{"formula": "monoclinic ScMnCl5", "sg": "C2/c", "xc": "HSE06 hybrid DFT", "volume of the conventional unit cell [Å³]": 817.3, "number of formula units Z": 4}
{"formula": "hexagonal InS", "sg": "P-6m2", "xc": "PBE+D3(BJ)", "conventional cell volume [Å³]": 209.8, "number of formula units Z": 4}
{"formula": "triclinic Ru4Al3In9", "sg": "P1", "xc": "PET-OMAD-S (machine-learned potential)", "conventional cell volume [Å³]": 329.6, "number of formula units Z": 1}
{"formula": "orthorhombic MgSc2In", "sg": "Cmcm", "xc": "HSEsol", "unit cell volume [Å³]": 348.8, "number of atoms in the cell": 16}
{"formula": "CaSb3", "sg": "P-1", "xc": "r2SCAN meta-GGA", "volume of the conventional unit cell [Å³]": 243.9, "number of atoms in the cell": 8}
{"formula": "tetragonal HfNbO4", "sg": "P-4m2", "xc": "DFT (PBE)", "conventional cell volume (Z = 1) [Å³]": 65.90}
{"formula": "tetragonal CuAlHfSe4", "sg": "I-4", "xc": "r2SCAN meta-GGA", "conventional cell volume [Å³]": 352.2, "number of formula units Z": 2}
{"formula": "rhombohedral ScMoO3", "sg": "R-3", "xc": "r2SCAN+U", "volume of the unit cell (hexagonal axes, Z = 6) [Å³]": 357.3}
{"formula": "Cs5GdS4", "sg": "I222", "xc": "DFT (PBE)", "conventional cell volume (20 atoms) [Å³]": 918.6, "volume per atom [Å³]": 45.93}
{"formula": "trigonal Pt2Ga3", "sg": "P-3m1", "xc": "r2SCAN meta-GGA", "cell volume (Z = 1) [Å³]": 81.90}
{"formula": "rhombohedral PtCoO2", "sg": "R-3m", "xc": "DFT (PBEsol)", "cell volume V (hexagonal axes) [Å³]": 121.1, "number of atoms in the cell": 12}
{"formula": "rhombohedral In2Ga2Al3N7", "sg": "R3m", "xc": "PET-OMat-S (machine-learned potential)", "unit cell volume (hexagonal axes) [Å³]": 522.8, "number of formula units Z": 3}
{"formula": "trigonal Ga2YB3N6", "sg": "P3m1", "xc": "PET-MAD-S 1.6 (machine-learned potential)", "volume of the conventional unit cell (12 atoms) [Å³]": 113.9}
{"formula": "rhombohedral NiPt2Ge4", "sg": "R-3m", "xc": "r2SCAN meta-GGA", "unit-cell volume (hexagonal axes) [Å³]": 348.6, "number of atoms in the cell": 21}
{"formula": "trigonal PtCuAl3", "sg": "P3m1", "xc": "DFT (PBE)", "unit-cell volume [Å³]": 78.90, "number of formula units Z": 1, "volume per atom [Å³]": 15.78}
{"formula": "Ti2V2O7", "sg": "P-1", "xc": "r2SCAN+U", "unit cell volume [Å³]": 230.3, "number of atoms in the cell": 22}
{"formula": "orthorhombic MgGa2GeN4", "sg": "Pmn2_1", "xc": "r2SCAN meta-GGA", "conventional cell volume (16 atoms) [Å³]": 184.6}
{"formula": "Fe2PtNi", "sg": "R-3m", "xc": "SevenNet-0 (machine-learned potential)", "cell volume (hexagonal axes, Z = 3) [Å³]": 156.0}
{"formula": "orthorhombic MoFe2B4", "sg": "Immm", "xc": "r2SCAN meta-GGA", "volume of the unit cell (14 atoms) [Å³]": 117.2, "volume per atom [Å³]": 8.370}
{"formula": "NiFe2B2N2Se2S", "sg": "Pc", "xc": "r2SCAN meta-GGA", "unit cell volume [Å³]": 679.6, "number of atoms in the cell": 40, "volume per atom [Å³]": 16.99}
{"formula": "orthorhombic La3PtBi", "sg": "Pnma", "xc": "r2SCAN+rVV10", "volume of the conventional unit cell [Å³]": 643.8, "number of atoms in the cell": 20}
{"formula": "MnPd2Pt", "sg": "P4/mmm", "xc": "r2SCAN meta-GGA", "volume of the conventional unit cell [Å³]": 59.45, "number of formula units Z": 1, "volume per atom [Å³]": 14.86}
{"formula": "monoclinic RbKLiAs", "sg": "P2_1/m", "xc": "r2SCAN meta-GGA", "volume of the conventional unit cell [Å³]": 254.8, "number of atoms in the cell": 8}
{"formula": "tetragonal Na2K2H3Cl", "sg": "I4/mmm", "xc": "DFT (PBEsol)", "conventional cell volume (Z = 2) [Å³]": 345.5, "volume per atom [Å³]": 21.59}